Simulation summary

Formula & Symmetry & System & Functional & Remark & Highest zone-center phonon [cm⁻¹] \\
\hline
MgHf2Sn & P4/mmm & - & PET-MAD-S 1.6 (machine-learned potential) & without LO-TO splitting & 271 \\
tetragonal Hf3SnO8 & I-42m & ε_biax = +2.4% in the (001) plane & r²SCAN & without LO-TO splitting & 690 \\